When an O interstitial in 14H-carborundum is calculated with r2SCAN, against HSE06's band edges, the acceptor ionisation energy (EA − EV) is 2.44 eV and the deepest defect energy level (above the VBM or below the CBM, whichever is closer) is 0.26 eV.

When Cu-site vanadium in tetragonal YCuOSe (P4/nmm) is calculated with r2SCAN with HSE06 band edges, the number of unpaired spins in charge state +2 is 2, the number of unpaired spins in charge state +1 is 3, the number of unpaired spins in charge state 0 is 4, the number of unpaired spins in charge state -1 is 5 and the number of unpaired spins in charge state -2 is 4.

We ran r2SCAN with HSE06 band edges on interstitial N in Zn2TaN3 (Cmc21) and found that its E_ZPL (electron capture, initial charge +1) is 2.11 eV, its relaxation energy E_rel (electron capture, initial charge +1) is 0.58 eV, its average phonon energy for electron capture in charge state +1 is 110 meV, its classical barrier height Eb for radiationless electron capture at defect charge +1 is 1.01 eV, its luminescence peak if a centre of charge +1 captures an electron radiatively is 1.53 eV and its PL FWHM (300 K, electron capture, initial charge +1) is 0.60 eV.

When tetragonal TiCuAl5 (P4/mmm) is calculated with PBEsol, the incompressibility is 107 GPa.